Simulation summary

Formula & Space group & Method & Cell volume [Å³] & Number of atoms in the cell & Volume per atom [Å³] \\
\hline
Rb31SrLaTi7O32 & P1 & r2SCANh & 1568 & 72 & 21.78 \\